DFT results

Mg2Ge2SbAs2P (C2)
functional: LDA
conventional cell volume: 394.3 Å³
number of atoms in the cell: 16
volume per atom: 24.64 Å³

orthorhombic Co3NiIn12 (Amm2, orthorhombic)
functional: GGA-PBEsol
cell volume (Z = 2): 645.4 Å³
volume per atom: 20.17 Å³

tetragonal MoRu5CoAl5 (I-4m2, tetragonal)
functional: GGA-PBEsol
unit-cell volume (Z = 2): 315.2 Å³

orthorhombic SnGe2O6 (C222, orthorhombic)
functional: rigid-ion Morse (force field)
unit cell volume: 345.7 Å³
number of atoms in the cell: 18

monoclinic Sn4SSe3 (Pm, monoclinic)
functional: LDA
conventional cell volume: 200.3 Å³
number of formula units Z: 1

orthorhombic FeCo5 (Cmmm, orthorhombic)
functional: GGA-PBEsol
unit-cell volume: 126.8 Å³
number of formula units Z: 2

rhombohedral LiLa3Mg2Ag3As6 (R3, rhombohedral)
functional: r²SCAN
unit cell volume (hexagonal axes): 1061 Å³
number of atoms in the cell: 45
volume per atom: 23.58 Å³

orthorhombic Ba6Mg2In (Fmmm, orthorhombic)
functional: GGA-PBEsol
cell volume (36 atoms): 1636 Å³